DFT results

CsCuZrS3 in Cmcm by optB88-vdW → volume of the unit cell 573.4 Å³, number of atoms in the cell 24
BaSrO4 in C2/m by PBEsol+D3(BJ) → volume of the unit cell 180.5 Å³, number of atoms in the cell 12
wurtzite AlN in P63mc by DFT (LDA) → volume of the unit cell 41.08 Å³, number of atoms in the cell 4, volume per atom 10.27 Å³
B1 hafnium(III) nitride by DFT (LDA) → volume of the unit cell (8 atoms) 89.20 Å³, volume per atom 11.15 Å³
Co-Mo-Al compound Co₃Mo₂Al in P4/mmm by DFT-PBEsol → volume of the unit cell 72.34 Å³, number of formula units Z 1, volume per atom 12.06 Å³
tristrontium tungstate in P2₁/c by DFT-HSE06 → volume of the unit cell 294.2 Å³, number of formula units Z 2
Nb6PdGa in Pm-3 by MS-B86bl → volume of the unit cell 136.8 Å³, number of atoms in the cell 8, volume per atom 17.10 Å³
lithium nickel dioxide in C2/m by DFT-r2SCAN → volume of the unit cell 66.32 Å³, number of formula units Z 2
Lu-Ru-Cd compound Lu₃Ru₂Cd in P4/mmm by r2SCAN+rVV10 → volume of the unit cell (Z = 1) 119.6 Å³, volume per atom 19.94 Å³
hafnium zirconium nitride HfZr₂N in Cmc2₁ by PET-OMat-S (machine-learned potential) → volume of the unit cell (16 atoms) 287.0 Å³
lanthanum tungsten boride LaW₄B₄ in P4₂/n by DFT-r2SCAN → volume of the unit cell 250.2 Å³, number of atoms in the cell 18
Mo-Cr-Sn compound Mo₃Cr₃Sn₂ in R32 by DFT-r2SCAN → volume of the unit cell (hexagonal axes) 361.9 Å³, number of formula units Z 3, volume per atom 15.08 Å³
OsV₂N₆H₆ in P6₃/mcm by r2SCAN+rVV10 → volume of the unit cell 225.9 Å³, number of atoms in the cell 30
NbSe₂F in Amm2 by DFT (LDA) → volume of the unit cell (Z = 4) 405.4 Å³
BaCa2O3 in I4/mmm by DFT-r2SCAN → volume of the unit cell 200.3 Å³, number of atoms in the cell 12
Bi₂HfO₄Te in P4/mmm by DFT-r2SCAN → volume of the unit cell 131.0 Å³, number of formula units Z 1
ordered SnSe₀.₇₅Te₀.₂₅ in Cmmm by DFT-PBEsol → volume of the unit cell (16 atoms) 438.3 Å³
Pt-Cu-In compound Pt₆Cu₅In in P2/m by DFT-r2SCAN → volume of the unit cell (Z = 1) 169.4 Å³
GaAl₃SbAs₃ in P3m1 by MACE-MPA-0 (machine-learned potential) → volume of the unit cell 199.6 Å³, number of formula units Z 1
Ni3Au2AgGe2 in Amm2 by PET-OMat-S (machine-learned potential) → volume of the unit cell 240.4 Å³, number of atoms in the cell 16
W-Ru-Ni compound W₂Ru₅Ni in Amm2 by DFT-PBEsol → volume of the unit cell (Z = 2) 216.2 Å³, volume per atom 13.51 Å³
Sn₃Si₆C in Imm2 by OFR2 → volume of the unit cell 430.9 Å³, number of atoms in the cell 20
yttrium manganese copper carbide Y₂Mn₄Cu₃C₃ in C2/c by DFT-r2SCAN → volume of the unit cell (48 atoms) 620.6 Å³
silver magnesium tin oxide Ag₂MgSnO₄ in C2/m by DFT-r2SCAN → volume of the unit cell 213.8 Å³, number of atoms in the cell 16
perovskite NaMoO₃ by r2SCAN+rVV10 → volume of the unit cell 57.45 Å³, number of atoms in the cell 5
CsK₃Ag₄Ti₂Te₈ in Amm2 by DFT-r2SCAN → volume of the unit cell (36 atoms) 1233 Å³
Li-Pd compound LiPd in P6̄m2 by DFT-r2SCAN → volume of the unit cell 27.44 Å³, number of atoms in the cell 2, volume per atom 13.72 Å³
sodium tungsten fluoride Na₂WF₆ in Immm by DFT-PBEsol → volume of the unit cell 217.2 Å³, number of formula units Z 2
Ba6PtCuAu2 in R3 by DFT-r2SCAN → volume of the unit cell (hexagonal axes, Z = 3) 1278 Å³
gold in P6₃/mmc by r2SCAN+rVV10 → volume of the unit cell 836.0 Å³, number of atoms in the cell 44
Co-Ni-Pd compound Co₄Ni₄Pd in I4/mmm by DFT-r2SCAN → volume of the unit cell (Z = 2) 200.5 Å³, volume per atom 11.14 Å³
defect chalcopyrite zinc indium telluride by DFT-PBEsol → volume of the unit cell 455.8 Å³, number of atoms in the cell 14